tetragonal Zn2Pt3Mo [P4/mmm] by PBEsol+DMFT → Sommerfeld coefficient γ 7.206 mJ/(mol K²)
rhombohedral Sr6YCrB6O18 [R-3] by r2SCAN+U → vibrational entropy at 50 K 38 J/(mol K), vibrational entropy at 100 K 154 J/(mol K), vibrational entropy at 200 K 390 J/(mol K), vibrational entropy at 298 K 586 J/(mol K), vibrational entropy at 600 K 1018 J/(mol K), vibrational entropy at 1000 K 1389 J/(mol K)
tetragonal WZn2SrN4 [I-42m] by r2SCAN meta-GGA → vibrational entropy at 50 K 16.0 J/(mol K), vibrational entropy at 100 K 54.4 J/(mol K), vibrational entropy at 200 K 126.4 J/(mol K), vibrational entropy at 298 K 184.0 J/(mol K), vibrational entropy at 600 K 304.0 J/(mol K), vibrational entropy at 1000 K 401.6 J/(mol K)
amorphous Si84Sr16 oxynitride with 74% N by r2SCAN+rVV10 (remark: a learned potential made the glass) → S_vib at T = 300 K 1.59 k_B per atom, zero-point energy (ZPE) 102 meV atom⁻¹
trigonal MoWC [P-3m1] by PBEsol+DMFT → Sommerfeld coefficient γ 3.549 mJ/(mol K²)
tetragonal Ni4Sr2GeP3 [P-4m2] by r2SCAN meta-GGA → distance to the convex hull 82 meV atom⁻¹, cohesive energy 4.35 eV per atom, N(E_F) 0.57 per eV per atom, unenhanced Sommerfeld coefficient γ 13.5 mJ/(mol K²), crystallographic density D_x 6.07 g cm⁻³
tetragonal Ru2CaC2 [I4/mmm] by r2SCAN meta-GGA → distance to the convex hull 217 meV atom⁻¹, cohesive energy 5.90 eV per atom, N(E_F) 0.34 per eV per atom, unenhanced Sommerfeld coefficient γ 4.00 mJ/(mol K²), crystallographic density D_x 6.21 g cm⁻³
In2SbBi [I-42d] by r2SCAN meta-GGA → softest optical mode frequency at q = 0 (negative if unstable) 30.18 cm⁻¹, mean linear thermal expansivity at 300 K 5.361 ppm/K, thermodynamic Grüneisen parameter γ_th at 300 K 0.585, isobaric heat capacity at 300 K 97.48 J/(mol K), S at 298.15 K 188.16 J/(mol K)
cubic IrFe [Pm-3m] by r2SCAN, harmonic → upper-to-lower edge frequency ratio of the lowest phonon band gap (r2SCAN, 1 if no gap) 1.33, zero-point energy (r2SCAN) 33.2 meV atom⁻¹, DFT (r2SCAN) vibrational entropy at T = 298 K 63.6 J/(mol K)
PtPS [P213] by r2SCAN meta-GGA → distance to the convex hull 112 meV atom⁻¹, cohesive energy 4.53 eV per atom, N(E_F) 0.31 per eV per atom, unenhanced Sommerfeld coefficient γ 2.22 mJ/(mol K²), crystallographic density D_x 8.60 g cm⁻³, DFT+SOC formation energy -0.503 eV per atom
tetragonal Rh2BaP2 [I4/mmm] by PET-OMAD-S (machine-learned potential) → softest optical mode frequency at q = 0 (negative if unstable) 87.27 cm⁻¹, mean linear thermal expansivity at 300 K 8.435 ppm/K, thermodynamic Grüneisen parameter γ_th at 300 K 1.080, isobaric heat capacity at 300 K 115.05 J/(mol K), S at 298.15 K 156.35 J/(mol K)
tetragonal Cu2SrBaS2F2 [P4mm] by r2SCAN meta-GGA → vibrational entropy at 50 K 36.0 J/(mol K), vibrational entropy at 100 K 101.6 J/(mol K), vibrational entropy at 200 K 206.4 J/(mol K), vibrational entropy at 298 K 278.4 J/(mol K), vibrational entropy at 600 K 412.8 J/(mol K), vibrational entropy at 1000 K 513.6 J/(mol K)
hexagonal GaInMo4C2 [P-6m2] by r2SCAN meta-GGA → distance to the convex hull 78 meV atom⁻¹, cohesive energy 5.45 eV per atom, N(E_F) 0.58 per eV per atom, unenhanced Sommerfeld coefficient γ 10.88 mJ/(mol K²), crystallographic density D_x 8.83 g cm⁻³
Cu3Au-type Pt3Ti by r2SCAN meta-GGA → vibrational entropy at 50 K 16.4 J/(mol K), vibrational entropy at 100 K 54.0 J/(mol K), vibrational entropy at 200 K 111.2 J/(mol K), vibrational entropy at 298 K 148.8 J/(mol K), vibrational entropy at 600 K 216.8 J/(mol K), vibrational entropy at 1000 K 267.6 J/(mol K)
rhombohedral VTiN2 [R-3m], ε_biax = -2.25% in the (0001) plane, all other strains zero by PBEsol+DMFT → Sommerfeld coefficient γ 7.884 mJ/(mol K²)
K2NaCu2Br6 [C2/m] by r2SCAN+U+rVV10 → distance to the convex hull 75 meV atom⁻¹, N(E_F) 0.26 per eV per atom, unenhanced Sommerfeld coefficient γ 6.7 mJ/(mol K²), crystallographic density D_x 3.55 g cm⁻³